r2SCAN+rVV10 predicts that Ag<sub>4</sub>Bi<sub>4</sub>Ca<sub>3</sub> (space group Immm, #71) has a Ca 3d partial density of states at the Fermi level per eV per Ca atom of 0.14, an Ag 4d partial density of states at the Fermi level per eV per Ag atom of 0.050, a Bi 6s partial density of states at the Fermi level per eV per Bi atom of 0.013 and a Bi 6p partial density of states at the Fermi level per eV per Bi atom of 0.38.
DFT-r2SCAN predicts that Ta2VSb (space group Ama2) has a Ta 5d partial density of states at the Fermi level per eV per Ta atom of 0.32, a V 3d partial density of states at the Fermi level per eV per V atom of 0.69, a Sb 5s partial density of states at the Fermi level per eV per Sb atom of 0.002 and a Sb 5p partial density of states at the Fermi level per eV per Sb atom of 0.019.
DFT-r2SCAN predicts that MnCo2NiN (space group P4/mmm) has a Mn 3d partial density of states at the Fermi level per eV per Mn atom of 0.27, a Co 3d partial density of states at the Fermi level per eV per Co atom of 0.81, a Ni 3d partial density of states at the Fermi level per eV per Ni atom of 0.59 and a N 2p partial density of states at the Fermi level per eV per N atom of 0.19.
DFT-r2SCAN gives ScCoSi3 (space group I4mm) a Sc 3d partial density of states at the Fermi level per eV per Sc atom of 0.37, a Co 3d partial density of states at the Fermi level per eV per Co atom of 0.35 and a Si 3p partial density of states at the Fermi level per eV per Si atom of 0.16.
DFT-r2SCAN gives CNi<sub>4</sub>Sr (space group P6/mmm, #191) a Sr 4d partial density of states at the Fermi level per eV per Sr atom of 0.12, a Ni 3d partial density of states at the Fermi level per eV per Ni atom of 0.68 and a C 2p partial density of states at the Fermi level per eV per C atom of 0.31.
DFT-r2SCAN predicts that Sc6SnSi2Se3 (space group C2/m) has a Sc 3d partial density of states at the Fermi level per eV per Sc atom of 0.31, a Sn 5s partial density of states at the Fermi level per eV per Sn atom of 0.001, a Sn 5p partial density of states at the Fermi level per eV per Sn atom of 0.36, a Si 3p partial density of states at the Fermi level per eV per Si atom of 0.15 and a Se 4p partial density of states at the Fermi level per eV per Se atom of 0.044.
DFT-r2SCAN gives CS<sub>5</sub>Zr<sub>4</sub> (space group C2/m, #12) a Zr 4d partial density of states at the Fermi level per eV per Zr atom of 0.61, a C 2p partial density of states at the Fermi level per eV per C atom of 0.060 and a S 3p partial density of states at the Fermi level per eV per S atom of 0.15.
DFT-r2SCAN gives Au<sub>2</sub>Li<sub>5</sub>Tl (space group I4/mmm, #139) an Au 5d partial density of states at the Fermi level per eV per Au atom of 0.056, a Tl 6s partial density of states at the Fermi level per eV per Tl atom of 0.057 and a Tl 6p partial density of states at the Fermi level per eV per Tl atom of 1.29.
DFT-r2SCAN predicts that Pd<sub>2</sub>S<sub>3</sub>Sn (space group P-3m1, #164) has a Pd 4d partial density of states at the Fermi level per eV per Pd atom of 0.46, a Sn 5s partial density of states at the Fermi level per eV per Sn atom of 0.16, a Sn 5p partial density of states at the Fermi level per eV per Sn atom of 0.44 and a S 3p partial density of states at the Fermi level per eV per S atom of 0.30.
DFT-r2SCAN predicts that Al<sub>4</sub>CrRh<sub>5</sub> (space group P4/mmm, #123) has a Cr 3d partial density of states at the Fermi level per eV per Cr atom of 1.69, a Rh 4d partial density of states at the Fermi level per eV per Rh atom of 0.53 and an Al 3p partial density of states at the Fermi level per eV per Al atom of 0.090.
DFT-r2SCAN gives Ni<sub>4</sub>P<sub>4</sub>Ti<sub>5</sub> (space group I4/m, #87) a Ti 3d partial density of states at the Fermi level per eV per Ti atom of 1.07, a Ni 3d partial density of states at the Fermi level per eV per Ni atom of 0.76 and a P 3p partial density of states at the Fermi level per eV per P atom of 0.15.
DFT-r2SCAN gives CaCuZn<sub>4</sub> (space group Pmma, #51) a Ca 3d partial density of states at the Fermi level per eV per Ca atom of 0.60, a Cu 3d partial density of states at the Fermi level per eV per Cu atom of 0.059 and a Zn 3d partial density of states at the Fermi level per eV per Zn atom of 0.007.